Computed values

When tetragonal MgRh2Ta [P4/mmm] is calculated with hybrid DFT (HSE06) (remark: doubtful: it relaxed to a cell whose proportions differ from the given one's by over 8%), the volume of the conventional unit cell is 62.27 Å³, the number of formula units Z is 1 and the volume per atom is 15.57 Å³. We ran rev-vdW-DF2 on hexagonal Pd5Sr [P6/mmm] and found that its unit-cell volume is 112.8 Å³, its number of atoms in the cell is 6 and its volume per atom is 18.80 Å³. When rhombohedral AlBr3Mg3Te3 [R3] is calculated with r²SCAN+rVV10, the unit cell volume (hexagonal axes) is 1003 Å³ and the number of formula units Z is 3. We ran DFT (PBEsol) on rhombohedral AlAuTe2 [R-3m] and found that its unit-cell volume (hexagonal axes, 12 atoms) is 348.9 Å³. We ran DFT (PBEsol) on orthorhombic Cl3Cs2I3Pb2 [Pmmm] and found that its cell volume is 420.3 Å³, its number of atoms in the cell is 10 and its volume per atom is 42.03 Å³. When cubic Cl6Cs2LiSc [Fm-3m] is calculated with DFT (r2SCAN), the volume of the unit cell is 1086 Å³ and the number of formula units Z is 4. We ran r²SCAN+rVV10 on monoclinic NaPS4Sr [P21/m] and found that its conventional cell volume is 337.1 Å³ and its number of formula units Z is 2. When trigonal AlGa3N2P2 [P3m1] is calculated with DFT (PBEsol), the cell volume is 122.1 Å³, the number of atoms in the cell is 8 and the volume per atom is 15.27 Å³. When rhombohedral AlInSe3 [R3m] is calculated with rev-vdW-DF2, the unit-cell volume (hexagonal axes) is 376.1 Å³ and the number of atoms in the cell is 15. When hexagonal Co2In9K [P6/mmm] is calculated with DFT (PBE), the cell volume is 292.4 Å³, the number of formula units Z is 1 and the volume per atom is 24.37 Å³. When monoclinic rubidium dichromate [C2/c] is calculated with DFT (r2SCAN), the cell volume V (44 atoms) is 781.4 Å³. When rhombohedral GeO3Sn [R-3] is calculated with rVV10, the cell volume V (hexagonal axes) is 459.0 Å³ and the number of atoms in the cell is 30.